Simulation summary

Q: What does DFT (r2SCAN) give for NaSiO in P-3m1?
A: The ΔHf is -1.52 eV per atom.

Task: estimate the DFT (r2SCAN) result for TlCrS2 in R3m.
Answer: ΔHf -0.61 eV per atom

Task: estimate the DFT (r2SCAN) result for RbKI2 in Fm-3m.
Answer: ΔHf -1.67 eV per atom

Task: estimate the r²SCAN+rVV10 result for LiPaO3 in R3c.
Answer: ΔHf -3.40 eV per atom

Task: estimate the DFT-PBEsol result for Zr2NbCN2 in P3m1 (remark: doubtful).
Answer: ΔHf -1.45 eV per atom

Q: What does r²SCAN+rVV10 give for CrSb2 in Pnnm?
A: The ΔHf is -0.08 eV per atom.

Task: estimate the r²SCAN+rVV10 result for Cs4HgTe2I2 in I4/mmm.
Answer: ΔHf -1.27 eV per atom

Q: What does DFT (r2SCAN) give for Ir5Zn2SiB2 in P4/mbm?
A: The ΔHf is -0.40 eV per atom.

Q: What does r²SCAN+rVV10 give for Rb4Hg3Sn3F18 in P-3?
A: The ΔHf is -2.62 eV per atom.

Q: What does DFT (r2SCAN) give for NaBaOsH7 in P1?
A: The ΔHf is -0.45 eV per atom.

Task: estimate the DFT (r2SCAN) result for NdMg2Ni in Cmcm.
Answer: ΔHf -0.20 eV per atom

Q: What does DFT-PBE give for CdSe in Fm-3m?
A: The ΔHf is -0.48 eV per atom.
In the lab, CdSe (P63mc) shows a formation enthalpy of -144.8 kJ/mol.